Simulation summary

crystal & symmetry & theory & remark & result \\
\hline
trigonal Ge₂Sb₂Te₅ & - & HSE06 + spin-orbit coupling & - & undoped thermopower S at 300 K with relaxation time inversely proportional to the DOS 196 μV K⁻¹; undoped thermopower S at 600 K with relaxation time inversely proportional to the DOS 102 μV K⁻¹; undoped thermopower S at 900 K with relaxation time inversely proportional to the DOS 50 μV K⁻¹ \\
HfP2 & Pnma & r2SCAN + spin-orbit coupling & The undoped crystal's own electrons and holes change the coefficient by 10 μV/K or more up to 10²¹ per cm³ at 300 K, up to 10²¹ at 600 K and up to 10²¹ at 900 K, and the second set's often at heavier doping and lower temperature too. Those values, of which some even have their sign reversed, hang on the overlap, and on giving electrons and holes the same relaxation time. r2SCAN can close a real gap. HSE06 gives these bands no gap & undoped thermopower S at 300 K with relaxation time inversely proportional to the DOS 9 μV K⁻¹; undoped thermopower S at 600 K with relaxation time inversely proportional to the DOS 11 μV K⁻¹; undoped thermopower S at 900 K with relaxation time inversely proportional to the DOS 17 μV K⁻¹ \\
Li₂BaSi & Pmmn, orthorhombic & HSE06 + spin-orbit coupling & - & undoped thermopower S at 300 K with relaxation time inversely proportional to the DOS -15 μV K⁻¹; undoped thermopower S at 600 K with relaxation time inversely proportional to the DOS -10 μV K⁻¹; undoped thermopower S at 900 K with relaxation time inversely proportional to the DOS -5 μV K⁻¹ \\
Bi3AsTe3 & P21/m & r2SCAN + spin-orbit coupling & The undoped crystal's own electrons and holes change the coefficient by 10 μV/K or more up to 10²⁰ per cm³ at 300 K, up to 10²¹ at 600 K and up to 10²¹ at 900 K, and the second set's often at heavier doping and lower temperature too. Those values, of which some even have their sign reversed, hang on the overlap, and on giving electrons and holes the same relaxation time. r2SCAN can close a real gap. HSE06 gives these bands no gap & undoped thermopower S at 300 K with relaxation time inversely proportional to the DOS -60 μV K⁻¹; undoped thermopower S at 600 K with relaxation time inversely proportional to the DOS -93 μV K⁻¹; undoped thermopower S at 900 K with relaxation time inversely proportional to the DOS -102 μV K⁻¹ \\
Li₃RhH₄ & Cmcm, orthorhombic & HSE06 + spin-orbit coupling & - & undoped thermopower S at 600 K with relaxation time inversely proportional to the DOS -726 μV K⁻¹; undoped thermopower S at 900 K with relaxation time inversely proportional to the DOS -434 μV K⁻¹ \\
Pd₂As & Cmc2₁, orthorhombic & r2SCAN + spin-orbit coupling & The undoped crystal's own electrons and holes change the coefficient by 10 μV/K or more up to 10²¹ per cm³ at 300 K, up to 10²¹ at 600 K and up to 10²¹ at 900 K, and the second set's often at heavier doping and lower temperature too. Those values, of which some even have their sign reversed, hang on the overlap, and on giving electrons and holes the same relaxation time. r2SCAN can close a real gap. HSE06 gives these bands no gap & undoped thermopower S at 300 K with relaxation time inversely proportional to the DOS -1 μV K⁻¹; undoped thermopower S at 600 K with relaxation time inversely proportional to the DOS -10 μV K⁻¹; undoped thermopower S at 900 K with relaxation time inversely proportional to the DOS -17 μV K⁻¹ \\
NdIrSi3 & I4mm & DFT-HSE06 & - & undoped thermopower S at 300 K with relaxation time inversely proportional to the DOS 10 μV K⁻¹; undoped thermopower S at 600 K with relaxation time inversely proportional to the DOS 15 μV K⁻¹; undoped thermopower S at 900 K with relaxation time inversely proportional to the DOS 18 μV K⁻¹ \\
HfZrS6 & Pm & r2SCAN + spin-orbit coupling & - & undoped thermopower S at 900 K with relaxation time inversely proportional to the DOS -676 μV K⁻¹ \\
In3GeO6 & Cmc21 & r2SCAN + spin-orbit coupling & The undoped crystal's own electrons and holes change the coefficient by 10 μV/K or more up to 10²¹ per cm³ at 300 K, up to 10²¹ at 600 K and up to 10²¹ at 900 K, and the second set's often at heavier doping and lower temperature too. Those values, of which some even have their sign reversed, hang on the overlap, and on giving electrons and holes the same relaxation time. r2SCAN can close a real gap. HSE06 gives these bands no gap & undoped thermopower S at 300 K with relaxation time inversely proportional to the DOS 5 μV K⁻¹; undoped thermopower S at 600 K with relaxation time inversely proportional to the DOS 10 μV K⁻¹; undoped thermopower S at 900 K with relaxation time inversely proportional to the DOS 16 μV K⁻¹ \\
BiSbTe3 & R3m & r2SCAN + spin-orbit coupling & The undoped crystal's own electrons and holes change the coefficient by 10 μV/K or more up to 10¹⁹ per cm³ at 300 K, up to 10²⁰ at 600 K and up to 10²⁰ at 900 K, and the second set's often at heavier doping and lower temperature too. Those values hang on the gap, and on giving electrons and holes the same relaxation time. r2SCAN usually makes a gap too narrow. HSE06 gives these bands a gap of 0.06 eV & undoped thermopower S at 300 K with relaxation time inversely proportional to the DOS 50 μV K⁻¹; undoped thermopower S at 600 K with relaxation time inversely proportional to the DOS -33 μV K⁻¹; undoped thermopower S at 900 K with relaxation time inversely proportional to the DOS -57 μV K⁻¹ \\
BaCu₂Se₂ & I4/mmm, tetragonal & r2SCAN + spin-orbit coupling & The undoped crystal's own electrons and holes change the coefficient by 10 μV/K or more up to 10¹⁸ per cm³ at 600 K and up to 10¹⁹ at 900 K, and the second set's often at heavier doping and lower temperature too. Those values, of which some even have their sign reversed, hang on the gap, and on giving electrons and holes the same relaxation time. r2SCAN usually makes a gap too narrow. HSE06 gives these bands a gap of 1.16 eV & undoped thermopower S at 300 K with relaxation time inversely proportional to the DOS -967 μV K⁻¹; undoped thermopower S at 600 K with relaxation time inversely proportional to the DOS -542 μV K⁻¹; undoped thermopower S at 900 K with relaxation time inversely proportional to the DOS -383 μV K⁻¹ \\